First-principles data

| Compound | Space group | Functional | Theoretical band gap Eg [eV] |
|---|---|---|---|
| LaO2 | C2/m | MS0 | 4.20 |